[r2SCAN] CoBe2 [Fd-3m], (211) surface: work function φ = 4.5 eV
[r2SCAN] Li3ZnAl2 [P21/m], (101) surface: work function φ = 2.8 eV
[r²SCAN+rVV10] InSbSe2 [R-3m, #166], (10-14) surface plane: work function φ = 4.0 eV
[r2SCAN] GaHf3N [Cmcm, #63], (010) surface plane, half a layer of Ga termination above 2 Hf: work function φ = 4.9 eV
[r²SCAN+rVV10] HfTe6Ti2 [P-31m, #162], (0001) surface plane, 3 Te termination above HfTi2: work function φ = 5.0 eV
[PBEsol] KPPtSi2 [I4mm, #107], (110) surface plane: work function φ = 3.1 eV
[r2SCAN] hexagonal PtSn, (0001) surface plane, half a layer of Pt termination above Sn: work function φ = 4.3 eV
[r2SCAN] CuMg7O8 [P4/mmm, #123], (101) surface plane, Mg2O2 termination above Mg2O2 and CuMgO2: work function φ = 3.6 eV
[PBEsol] Ga3RhSc2 [P63/mmc, #194], (10-10) surface plane, slab thickness = 4.5 Å: work function φ = 3.4 eV
[r2SCAN] CaNi5 [P6/mmm, #191], (30-31) surface plane: work function φ = 3.8 eV
[r²SCAN+D3(BJ)] Al2ScSi [I-4m2, #119], (100) surface plane, slab thickness = 7.7 Å: work function φ = 3.9 eV
[HSE06] Al2CuGaIr2Ti3 [Amm2, #38], (010) surface plane, slab thickness = 18.6 Å: work function φ = 4.5 eV
[r2SCAN] CN3O3Sc8 [R-3m, #166], (01-12) surface plane, Sc4CON termination above Sc4O2N2: work function φ = 2.5 eV
[r2SCAN] CaIrO4 [P21, #4], (11-1) surface plane, O termination above O, O and O: work function φ = 6.0 eV
[r2SCAN] MoN2Zr [Pnma, #62], (110) surface plane: work function φ = 3.6 eV
[r2SCAN] FeLaSi2 [Cmcm, #63], (150) surface plane, Fe termination above Si: work function φ = 3.6 eV
[r2SCAN] ScRh2Ga9 [I4/m], (110) surface: work function φ = 4.2 eV
[r2SCAN] TaNb11 [Immm], (011) surface, ending in Nb over Nb, Nb, Nb, Nb, Nb and Ta: work function φ = 3.8 eV
[r2SCAN] CNbTi [P3m1, #156], (0001) surface plane, Nb termination above C: work function φ = 4.6 eV
[r2SCAN] MgNi2Sn2 [Pmmn], (100) surface, ending in MgNi2Sn2 over MgNi2Sn2: work function φ = 4.5 eV
[PBEsol] MgRh2Si [Cmcm, #63], (001) surface plane, slab thickness = 17.5 Å: work function φ = 4.2 eV
[r2SCAN] RuSc3Si3 [Pnma, #62], (001) surface plane, Si termination above Sc: work function φ = 3.5 eV
[r2SCAN] Cu2S2Tl [I4/mmm, #139], (101) surface plane, S termination above Cu: work function φ = 5.4 eV
[r²SCAN+rVV10] MnSn4 [I4/mmm, #139], (114) surface plane: work function φ = 4.3 eV